At the r²SCAN + SOC level, free carriers (electrons) in barium magnesium disilicate (C2/c, No. 15) shows a Seebeck coefficient at 600 K (doping 1e+18 per cm³) of -486 μV/K, a Seebeck coefficient at 600 K (doping 1e+19 per cm³) of -290 μV/K and a Seebeck coefficient at 600 K (doping 1e+20 per cm³) of -118 μV/K. At the r²SCAN + SOC level, electrons in Cd2Si2As3P (C2) shows a Seebeck coefficient at 600 K (doping 1e+18 per cm³) of -458 μV/K, a Seebeck coefficient at 600 K (doping 1e+19 per cm³) of -285 μV/K, a Seebeck coefficient at 600 K (doping 1e+20 per cm³) of -172 μV/K and a Seebeck coefficient at 600 K (doping 1e+21 per cm³) of -85 μV/K. According to r²SCAN + SOC, free carriers (electrons) in Ga₄GeSb₂Te (I4̄2m, No. 121) (remark: The undoped crystal's own electrons and holes change the coefficient by 10 μV/K or more up to 10¹⁸ per cm³ at 600 K and up to 10¹⁹ at 900 K, and the second set's often at heavier doping and lower temperature too. Those values hang on the gap, and on giving electrons and holes the same relaxation time. r2SCAN usually makes a gap too narrow. HSE06 gives these bands a gap of 0.74 eV) has a Seebeck coefficient at 600 K (doping 1e+18 per cm³) of -384 μV/K, a Seebeck coefficient at 600 K (doping 1e+19 per cm³) of -238 μV/K and a Seebeck coefficient at 600 K (doping 1e+20 per cm³) of -108 μV/K. According to r²SCAN + SOC, hole transport in Sr₂H₃I (P3̄m1, No. 164) has a Seebeck coefficient at 600 K (doping 1e+18 per cm³) of 536 μV/K, a Seebeck coefficient at 600 K (doping 1e+19 per cm³) of 340 μV/K and a Seebeck coefficient at 600 K (doping 1e+20 per cm³) of 153 μV/K. According to HSE06 + SOC, hole transport in BaCa₂Y₆O₁₂ (P6̄, No. 174) (remark: The holes are so heavy that they may hop rather than move in bands, which the calculation assumes) has a Seebeck coefficient at 600 K (doping 1e+18 per cm³) of 814 μV/K, a Seebeck coefficient at 600 K (doping 1e+19 per cm³) of 615 μV/K, a Seebeck coefficient at 600 K (doping 1e+20 per cm³) of 417 μV/K and a Seebeck coefficient at 600 K (doping 1e+21 per cm³) of 220 μV/K. According to HSE06 + SOC, free carriers (electrons) in AgBiSnS₃ (P2₁/m, No. 11) has a Seebeck coefficient at 600 K (doping 1e+18 per cm³) of -645 μV/K, a Seebeck coefficient at 600 K (doping 1e+19 per cm³) of -448 μV/K, a Seebeck coefficient at 600 K (doping 1e+20 per cm³) of -257 μV/K and a Seebeck coefficient at 600 K (doping 1e+21 per cm³) of -103 μV/K. According to HSE06 + SOC, holes in Ga7AlAs8 (F-43m) has a Seebeck coefficient at 600 K (doping 1e+18 per cm³) of 552 μV/K, a Seebeck coefficient at 600 K (doping 1e+19 per cm³) of 356 μV/K, a Seebeck coefficient at 600 K (doping 1e+20 per cm³) of 182 μV/K and a Seebeck coefficient at 600 K (doping 1e+21 per cm³) of 76 μV/K. At the r²SCAN + SOC level, free carriers (electrons) in KYS₂ (R3̄m, No. 166) shows a Seebeck coefficient at 600 K (doping 1e+18 per cm³) of -632 μV/K, a Seebeck coefficient at 600 K (doping 1e+19 per cm³) of -434 μV/K, a Seebeck coefficient at 600 K (doping 1e+20 per cm³) of -242 μV/K and a Seebeck coefficient at 600 K (doping 1e+21 per cm³) of -87 μV/K. At the HSE06 + SOC level, free carriers (electrons) in YBi(AsO₄)₂ (I4̄m2, No. 119) shows a Seebeck coefficient at 600 K (doping 1e+18 per cm³) of -621 μV/K, a Seebeck coefficient at 600 K (doping 1e+19 per cm³) of -423 μV/K, a Seebeck coefficient at 600 K (doping 1e+20 per cm³) of -231 μV/K and a Seebeck coefficient at 600 K (doping 1e+21 per cm³) of -78 μV/K. According to HSE06 + SOC, free carriers (electrons) in tetragonal tungsten trioxide (P4/ncc, No. 130) has a Seebeck coefficient at 600 K (doping 1e+18 per cm³) of -579 μV/K, a Seebeck coefficient at 600 K (doping 1e+19 per cm³) of -380 μV/K, a Seebeck coefficient at 600 K (doping 1e+20 per cm³) of -184 μV/K and a Seebeck coefficient at 600 K (doping 1e+21 per cm³) of -33 μV/K. According to r²SCAN + SOC, free carriers (electrons) in RbCd(CO₃)F (P6̄c2, No. 188) has a Seebeck coefficient at 600 K (doping 1e+18 per cm³) of -508 μV/K, a Seebeck coefficient at 600 K (doping 1e+19 per cm³) of -312 μV/K and a Seebeck coefficient at 600 K (doping 1e+20 per cm³) of -135 μV/K. At the r²SCAN + SOC level, free carriers (electrons) in BaBi₂O₆ (P3̄1m, No. 162) shows a Seebeck coefficient at 600 K (doping 1e+18 per cm³) of -493 μV/K, a Seebeck coefficient at 600 K (doping 1e+19 per cm³) of -298 μV/K and a Seebeck coefficient at 600 K (doping 1e+20 per cm³) of -126 μV/K. At the r²SCAN + SOC level, free carriers (electrons) in PrBi₂O₄Cl (P4/mmm, No. 123) shows a Seebeck coefficient at 600 K (doping 1e+18 per cm³) of -450 μV/K, a Seebeck coefficient at 600 K (doping 1e+19 per cm³) of -256 μV/K and a Seebeck coefficient at 600 K (doping 1e+20 per cm³) of -97 μV/K. According to HSE06 + SOC, free carriers (electrons) in uklonskovite (NaMg(SO₄)F·2H₂O) has a Seebeck coefficient at 600 K (doping 1e+18 per cm³) of -499 μV/K, a Seebeck coefficient at 600 K (doping 1e+19 per cm³) of -303 μV/K and a Seebeck coefficient at 600 K (doping 1e+20 per cm³) of -128 μV/K. According to r²SCAN + SOC, holes in MgSO4·H2O (C2/c) (remark: The holes are so heavy that they may hop rather than move in bands, which the calculation assumes) has a Seebeck coefficient at 600 K (doping 1e+18 per cm³) of 822 μV/K, a Seebeck coefficient at 600 K (doping 1e+19 per cm³) of 624 μV/K, a Seebeck coefficient at 600 K (doping 1e+20 per cm³) of 426 μV/K and a Seebeck coefficient at 600 K (doping 1e+21 per cm³) of 234 μV/K. At the r²SCAN + SOC level, hole transport in scotlandite (lead sulfite) shows a Seebeck coefficient at 600 K (doping 1e+18 per cm³) of 687 μV/K, a Seebeck coefficient at 600 K (doping 1e+19 per cm³) of 489 μV/K, a Seebeck coefficient at 600 K (doping 1e+20 per cm³) of 292 μV/K and a Seebeck coefficient at 600 K (doping 1e+21 per cm³) of 113 μV/K. At the HSE06 + SOC level, free carriers (electrons) in reedmergnerite (NaSi₃BO₈) shows a Seebeck coefficient at 600 K (doping 1e+18 per cm³) of -496 μV/K, a Seebeck coefficient at 600 K (doping 1e+19 per cm³) of -300 μV/K and a Seebeck coefficient at 600 K (doping 1e+20 per cm³) of -126 μV/K. At the HSE06 + SOC level, hole transport in zinc oxide (P6₃mc, No. 186) shows a Seebeck coefficient at 600 K (doping 1e+18 per cm³) of 744 μV/K, a Seebeck coefficient at 600 K (doping 1e+19 per cm³) of 546 μV/K, a Seebeck coefficient at 600 K (doping 1e+20 per cm³) of 349 μV/K and a Seebeck coefficient at 600 K (doping 1e+21 per cm³) of 163 μV/K. According to r²SCAN + SOC, electrons in Rb3Co(CN)6 (P21/c) (remark: The electrons are so heavy that they may hop rather than move in bands, which the calculation assumes) has a Seebeck coefficient at 600 K (doping 1e+18 per cm³) of -796 μV/K, a Seebeck coefficient at 600 K (doping 1e+19 per cm³) of -598 μV/K, a Seebeck coefficient at 600 K (doping 1e+20 per cm³) of -399 μV/K and a Seebeck coefficient at 600 K (doping 1e+21 per cm³) of -195 μV/K. At the r²SCAN + SOC level, free carriers (electrons) in SrSb₂ (P2₁/m, No. 11) (remark: The undoped crystal's own electrons and holes change the coefficient by 10 μV/K or more up to 10¹⁹ per cm³ at 300 K, up to 10²⁰ at 600 K and up to 10²⁰ at 900 K, and the second set's often at heavier doping and lower temperature too. Those values hang on the gap, and on giving electrons and holes the same relaxation time. r2SCAN usually makes a gap too narrow. HSE06 gives these bands a gap of 0.07 eV) shows a Seebeck coefficient at 600 K (doping 1e+18 per cm³) of -40 μV/K, a Seebeck coefficient at 600 K (doping 1e+19 per cm³) of -62 μV/K, a Seebeck coefficient at 600 K (doping 1e+20 per cm³) of -183 μV/K and a Seebeck coefficient at 600 K (doping 1e+21 per cm³) of -108 μV/K. At the HSE06 + SOC level, free carriers (electrons) in BiAlTeO₆ (P3̄1c, No. 163) shows a Seebeck coefficient at 600 K (doping 1e+18 per cm³) of -512 μV/K, a Seebeck coefficient at 600 K (doping 1e+19 per cm³) of -318 μV/K, a Seebeck coefficient at 600 K (doping 1e+20 per cm³) of -160 μV/K and a Seebeck coefficient at 600 K (doping 1e+21 per cm³) of -80 μV/K. According to r²SCAN + SOC, electrons in Zn7P10 (Fdd2) has a Seebeck coefficient at 600 K (doping 1e+18 per cm³) of -598 μV/K, a Seebeck coefficient at 600 K (doping 1e+19 per cm³) of -402 μV/K and a Seebeck coefficient at 600 K (doping 1e+20 per cm³) of -215 μV/K. At the HSE06 + SOC level, hole transport in potassium strontium carbonate fluoride (P6̄m2, No. 187) shows a Seebeck coefficient at 600 K (doping 1e+18 per cm³) of 721 μV/K, a Seebeck coefficient at 600 K (doping 1e+19 per cm³) of 522 μV/K, a Seebeck coefficient at 600 K (doping 1e+20 per cm³) of 324 μV/K and a Seebeck coefficient at 600 K (doping 1e+21 per cm³) of 129 μV/K. According to r²SCAN + SOC, hole transport in SrCuNb₂O₆F (I4̄m2, No. 119) (remark: The undoped crystal's own electrons and holes change the coefficient by 10 μV/K or more up to 10²⁰ per cm³ at 300 K, up to 10²¹ at 600 K and up to 10²¹ at 900 K, and the second set's often at heavier doping and lower temperature too. Those values, of which some even have their sign reversed, hang on the gap, and on giving electrons and holes the same relaxation time. r2SCAN usually makes a gap too narrow. HSE06 gives these bands a gap of 1.28 eV; The holes are so heavy that they may hop rather than move in bands, which the calculation assumes) has a Seebeck coefficient at 600 K (doping 1e+18 per cm³) of -200 μV/K, a Seebeck coefficient at 600 K (doping 1e+19 per cm³) of -201 μV/K, a Seebeck coefficient at 600 K (doping 1e+20 per cm³) of -188 μV/K and a Seebeck coefficient at 600 K (doping 1e+21 per cm³) of 115 μV/K. According to r²SCAN + SOC, holes in CaYAlO4 (I4mm) has a Seebeck coefficient at 600 K (doping 1e+18 per cm³) of 676 μV/K, a Seebeck coefficient at 600 K (doping 1e+19 per cm³) of 478 μV/K, a Seebeck coefficient at 600 K (doping 1e+20 per cm³) of 282 μV/K and a Seebeck coefficient at 600 K (doping 1e+21 per cm³) of 121 μV/K. According to HSE06 + SOC, free carriers (electrons) in GaSiTe (R3̄m, No. 166) has a Seebeck coefficient at 600 K (doping 1e+18 per cm³) of -579 μV/K, a Seebeck coefficient at 600 K (doping 1e+19 per cm³) of -382 μV/K, a Seebeck coefficient at 600 K (doping 1e+20 per cm³) of -198 μV/K and a Seebeck coefficient at 600 K (doping 1e+21 per cm³) of -84 μV/K. According to HSE06 + SOC, free carriers (electrons) in CdPdF₆ (R3̄, No. 148) has a Seebeck coefficient at 600 K (doping 1e+18 per cm³) of -806 μV/K, a Seebeck coefficient at 600 K (doping 1e+19 per cm³) of -607 μV/K, a Seebeck coefficient at 600 K (doping 1e+20 per cm³) of -409 μV/K and a Seebeck coefficient at 600 K (doping 1e+21 per cm³) of -213 μV/K. According to HSE06 + SOC, hole transport in KYO₂ (R3̄m, No. 166) has a Seebeck coefficient at 600 K (doping 1e+18 per cm³) of 845 μV/K, a Seebeck coefficient at 600 K (doping 1e+19 per cm³) of 647 μV/K, a Seebeck coefficient at 600 K (doping 1e+20 per cm³) of 450 μV/K and a Seebeck coefficient at 600 K (doping 1e+21 per cm³) of 260 μV/K. At the r²SCAN + SOC level, free carriers (electrons) in C₁₄H₁₆N₂O₈Zn (P1̄, No. 2) shows a Seebeck coefficient at 600 K (doping 1e+18 per cm³) of -681 μV/K, a Seebeck coefficient at 600 K (doping 1e+19 per cm³) of -482 μV/K, a Seebeck coefficient at 600 K (doping 1e+20 per cm³) of -284 μV/K and a Seebeck coefficient at 600 K (doping 1e+21 per cm³) of -86 μV/K. According to HSE06 + SOC, hole transport in magnesium alanate (P3̄m1, No. 164) has a Seebeck coefficient at 600 K (doping 1e+18 per cm³) of 782 μV/K, a Seebeck coefficient at 600 K (doping 1e+19 per cm³) of 584 μV/K, a Seebeck coefficient at 600 K (doping 1e+20 per cm³) of 386 μV/K and a Seebeck coefficient at 600 K (doping 1e+21 per cm³) of 198 μV/K. At the r²SCAN + SOC level, hole transport in AgMg₂AlTe₄ (I4̄2m, No. 121) shows a Seebeck coefficient at 600 K (doping 1e+18 per cm³) of 628 μV/K, a Seebeck coefficient at 600 K (doping 1e+19 per cm³) of 431 μV/K, a Seebeck coefficient at 600 K (doping 1e+20 per cm³) of 246 μV/K and a Seebeck coefficient at 600 K (doping 1e+21 per cm³) of 97 μV/K. According to HSE06 + SOC, holes in Li2O (Pnma) has a Seebeck coefficient at 600 K (doping 1e+18 per cm³) of 785 μV/K, a Seebeck coefficient at 600 K (doping 1e+19 per cm³) of 587 μV/K, a Seebeck coefficient at 600 K (doping 1e+20 per cm³) of 390 μV/K and a Seebeck coefficient at 600 K (doping 1e+21 per cm³) of 204 μV/K.